Cs4Cd2I3Br5 [P1] by r2SCAN+rVV10 → magnetic moment 0.00 μB per formula unit
tetragonal CoRhCaP2 [I-4m2] by hybrid DFT (HSE06) (remark: other calculations of this phase find no net moment) → magnetic moment per formula unit 1.21 μB
monoclinic Sn3Ba2S8 [C2/m] by r2SCAN+rVV10 → net moment 0.00 μB/formula unit
monoclinic gallium(III) telluride [Cc] by HSE06+D3 → magnetic moment per formula unit 0.00 μB
SrAg8Al4 [I4/mmm] by DFT (r2SCAN) → total spin moment per formula unit 0.00 μB
rhombohedral VGaO2 [R-3m] by DFT (r2SCAN) → total spin moment 0.00 μB/formula unit
Ba2CuMnAl2F14 [C2/c] by r2SCAN+U → total magnetic moment 4.0 μB per formula unit
MnTe2 [Fd-3m] by r2SCAN+rVV10 → net magnetic moment 3.10 μB per formula unit
α-TiCl3 [R-3] by DFT-LDA → total spin moment 1.00 μB per formula unit
AgMgVO4 [Pnma] by DFT (r2SCAN) → magnetic moment 0.00 μB/formula unit
tetragonal zinc metaborate [I-4] by r2SCAN+U → total spin moment 0.00 μB/formula unit
Na4SnO4 [P-43m] by DFT (r2SCAN) → total magnetic moment 0.00 μB per formula unit